Simulation summary

At the MS-PBEl level, ordered TaGe0.5Si1.5 [Amm2, orthorhombic] shows a formation energy from the elements of -0.30 eV atom⁻¹. According to DFT (r2SCAN), the (1 1 1) surface of MgVO3 [Cmcm, orthorhombic] (O termination above O and MgV) has a shift of the outer O atoms toward the vacuum, relative to the slab midplane of -0.03 Å. According to DFT (r2SCAN), Ce2ZrTiN5 [Cmc21, orthorhombic] has an average partial charge on cerium by Bader partitioning of 1.97 e, an average partial charge on zirconium by Bader partitioning of 2.28 e, an average partial charge on titanium by Bader partitioning of 1.99 e and an average partial charge on nitrogen by Bader partitioning of -1.64 e. According to DFT (r2SCAN), Sr2NF [Fd-3m, cubic] has a root-mean-square displacement of Sr along one axis at 0 K of 0.041 Å, a root-mean-square displacement of N along one axis at 0 K of 0.062 Å and a root-mean-square displacement of F along one axis at 0 K of 0.077 Å. According to DFT-PBEsol, WMoRuRh [P4/mmm, tetragonal] (superlattice period 2 + 2) has an average DOS within approximately ±0.4 eV of the Fermi level of 0.795 states/eV per atom. According to r²SCAN+rVV10 with HSE06 band edges, a vacancy on the Ga sublattice (V_{Ga}) in InGa2Te3 [C2/m, monoclinic] (4i, frac. coords. 0.24 0 0.29, growth conditions minimizing the defect's E_form) (remark: further charges may be stable) has a defect formation enthalpy with the Fermi energy at midgap of 0.63 eV. According to r²SCAN+U, BiMnWO6 [Cc, monoclinic] (T = 300 K) has a κL along a of 2.2 W/m-K, a κph ∥ b of 1.9 W/m-K and a κ_lat (c axis) of 1.6 W/m-K. According to DFT (r2SCAN), ZrPdPt2 [P4/mmm, tetragonal] has a zz component of the Zr electric-field-gradient tensor in its principal axis system of -2.11 ×10²¹ V/m², an electric field gradient asymmetry η at the zirconium nucleus of 0.00, a modulus of the zirconium nuclear quadrupole coupling e²Qq/h of 8.97 MHz, a frequency of the uppermost Zr NQR line of 2.69 MHz, a zz component of the Pd electric-field-gradient tensor in its principal axis system of -6.84 ×10²¹ V/m² and an electric field gradient asymmetry η at the palladium nucleus of 0.00.